Computed values

tricalcium dibismuthide (Ca3Bi2) (space group P-3m1) was studied in HSE06, where its computed min. direct gap equals 1.01 eV, its computed energy gap including spin-orbit interaction equals 0.75 eV and its computed smallest direct gap including spin–orbit coupling (SOC) equals 0.75 eV. Within HSE06, Ca2HfRuO6 (space group P2_1/c) is found to have an electronic dielectric constant of 5.03, an optical index n of 2.24, an optical birefringence of 0.026, a below-bandgap Fresnel reflectance of 0.147 and a high-frequency polarizability α_∞ of 16.5 Å³ per formula unit. Hf2ZrNi4Sb4 (space group I-42m) (at 300 kelvin) was studied in r²SCAN, where its cutoff frequency for 50% of the phonon heat transport equals 52 1/cm and its cutoff frequency for 90% of the phonon heat transport equals 128 1/cm. Within r²SCAN, La2Pd3ZnAl4 (space group P-4m2) is found to have a formation energy per atom of -0.78 eV atom⁻¹. RbCeMnSe3 (space group Cmcm) was studied in r²SCAN+rVV10, where its average Bader volume of Rb equals 28.9 Å3, its average Bader volume of Ce equals 21.1 Å3, its average Bader volume of Mn equals 14.7 Å3 and its average Bader volume of Se equals 39.4 Å3. K4AgPu3S8 (space group C2/m) was studied in r²SCAN+rVV10, where its computed energy gap including spin-orbit interaction equals 0.00 eV. Within HSE06, C20H14OS (space group P2_1/m) is found to have a computed min. direct gap of 1.89 eV and a computed energy gap including spin-orbit interaction of 1.87 eV. Within r²SCAN+rVV10, CdAl4Sb4S (space group I-4) (temperature: 300) is found to have a c-axis lattice thermal conductivity at 300 K from the Boltzmann transport equation with r2SCAN of 5.77 W/(m·K). Pd7GaAs2 (space group I4/mmm) was studied in r²SCAN (remark: metallic, and in good metals electrons carry most of the heat), where its B/G equals 3.32, its longitudinal acoustic velocity equals 4.71 km/s, its transverse elastic wave velocity v_t equals 2.19 km/s, its average sound velocity equals 2.46 km/s, its T_D equals 292 K and its minimum phonon thermal conductivity equals 0.80 W/(m·K). yttrium chromate(V) (YCrO4) (space group I4_122) was studied in HSE06, where its electronic dielectric constant equals 4.04, its optical index n equals 2.01, its optical birefringence equals 0.216, its below-bandgap Fresnel reflectance equals 0.113 and its high-frequency polarizability α_∞ equals 9.50 Å³ per formula unit. Within r²SCAN, VW2 (space group I4/mmm) is found to have a Drude plasma frequency of 6.72 eV, a root-mean-square Fermi velocity of 7.59 ×10⁵ m/s, a ρ_0 × λ of 9.04 ×10⁻¹⁶ Ω m², a lowest plasma frequency ω_p of 6.52 eV, a maximum Drude plasma frequency of 6.82 eV and a product of resistivity and electron mean free path along the most favourable axis of 8.69 ×10⁻¹⁶ Ω m². Within r²SCAN, Y3Sc2Rh3 (space group Cmcm) is found to have a reflectivity (450 nm) of 49 %, a reflectivity (550 nm) of 48 %, a reflectivity (633 nm) of 50 % and a reflectivity (650 nm) of 52 %. Within r²SCAN, Ga2SSe2 (space group Imm2) is found to have a lowest zone-center optical phonon frequency (negative if imaginary) of 83.54 1/cm, an average κ_L at 300 K of 10.15 W/(m·K) and a direction-averaged lattice contribution to the thermal conductivity at 300 K with every element isotopically pure of 10.46 W/(m·K). Within G0W0@r²SCAN, Ca2AuO2Cl (space group R-3m) (start: r²SCAN) is found to have a minimum direct G0W0 band gap (r2SCAN starting point) of 4.91 eV and a G₀W₀/r²SCAN gap difference E_g(direct) − E_g(fundamental) of 0.02 eV. Within r²SCAN+DMFT at 600 K with a fixed double counting, MoFeSi (space group Cmcm) (double counting: fixed, bands: r2scan, kelvin: 600) is found to have a proportion of states on the magnetic ions at the poorer edge of the DMFT band gap, defined as 0 if the gap is absent or set by a broad band of 0.00 %. Au4Ga3Sb3 (space group P3m1) was studied in r²SCAN (remark: metallic, and in good metals electrons carry most of the heat), where its B/G equals 7.52, its longitudinal acoustic velocity equals 3.13 km/s, its transverse elastic wave velocity v_t equals 1.05 km/s, its average sound velocity equals 1.20 km/s, its T_D equals 127 K and its minimum phonon thermal conductivity equals 0.37 W/(m·K). CaInI3 (space group R3m) was studied in PBEsol (remark: without LO-TO splitting), where its highest phonon wavenumber at q = 0 (without LO–TO splitting) equals 178 1/cm. Within r²SCAN+rVV10, Na3Sm2TbTe6 (space group C2/m) is found to have an effective mass of holes in the a direction of 0.40 m_e, a hole effective mass along the b axis of 0.40 m_e and a hole effective mass perpendicular to the ab plane of 2.1 m_e. Within r²SCAN, TaPt2 (space group Cmcm) is found to have a root mean square displacement (RMSD) of Ta along the crystallographic a axis at 298 K of 0.057 angstrom, a u_rms(Ta) along b at 298 K of 0.062 angstrom, a r.m.s. amplitude of thermal vibration of Ta along the c-axis at T = 298 K of 0.063 angstrom, a root mean square displacement (RMSD) of Pt along the crystallographic a axis at 298 K of 0.060 angstrom, a u_rms(Pt) along b at 298 K of 0.078 angstrom and a r.m.s. amplitude of thermal vibration of Pt along the c-axis at T = 298 K of 0.084 angstrom. Within r²SCAN, Pr2(CO3)3 (space group I2_13) is found to have a closest C–O contact distance of 1.28 angstrom and a closest Pr–O contact distance of 2.49 angstrom. Holes in Mg2Ga2Se5 (space group P-3m1) was studied in r²SCAN + spin-orbit coupling (remark: The undoped crystal's own electrons and holes change the coefficient by 10 μV/K or more up to 10¹⁸ per cm³ at 900 K, and the second set's often at heavier doping and lower temperature too. Those values hang on the gap, and on giving electrons and holes the same relaxation time. r2SCAN usually makes a gap too narrow. HSE06 gives these bands a gap of 1.24 eV), where its thermopower S with 1e+18 carriers/cm³ at 300 K equals 468 μV K⁻¹, its thermopower S with 1e+19 carriers/cm³ at 300 K equals 271 μV K⁻¹, its thermopower S with 1e+20 carriers/cm³ at 300 K equals 103 μV K⁻¹ and its thermopower S with 1e+21 carriers/cm³ at 300 K equals 64 μV K⁻¹. Mo2FePt9 (space group P4/mmm) (same cell size and shape as Cr2FePt9) was studied in PBEsol (remark: doubtful), where its bulk modulus B equals 318 GPa. Within r²SCAN, Ba2PtSn6 (space group P-3m1) is found to have a number of electrons in occupied 5p states per Sn atom of 2.8 and a mean energy of the filled tin 5p states measured from the Fermi level of -2.76 eV. F on O's site in BaLa2In2O7 (space group P42/mnm) (site 8j at 0.31 0.31 0.29, in the growth that favours it most) was studied in r²SCAN with HSE06 band edges, where its defect formation energy of the +1 charge state for E_F at the valence band edge equals -1.96 eV, its defect formation energy of the 0 charge state for E_F at the valence band edge equals 1.99 eV and its defect formation energy of the -1 charge state for E_F at the valence band edge equals 4.69 eV.